First-principles data

AlPt (space group P-6m2, No. 187) by DFT-PBEsol => volume of the unit cell (2 atoms) 29.58 Å³, volume per atom 14.79 Å³
LaTaO4 (space group P2/c) by SevenNet-0 (machine-learned potential) => volume of the conventional unit cell 169.1 Å³, number of formula units Z 2, volume per atom 14.09 Å³
Cu3InSc2O6 (space group C2/m, No. 12) by DFT-PBEsol => unit cell volume (Z = 2) 312.0 Å³, volume per atom 13.00 Å³
Co7W (space group Fm-3m, No. 225) by MACE-MPA-0 (machine-learned potential) => unit cell volume (32 atoms) 364.2 Å³
AuCuF5 (space group P-1, No. 2) by DFT-r2SCAN => volume of the conventional unit cell (7 atoms) 95.76 Å³
SrLaGa3O7 (space group Cmm2) by DFT-r2SCAN => unit cell volume (48 atoms) 691.7 Å³
LaRhGa (space group Pnma) by DFT-PBE => cell volume V (Z = 4) 252.5 Å³
NbTaN (space group P3m1, No. 156) by DFT-PBE => conventional cell volume 41.02 Å³, number of atoms in the cell 3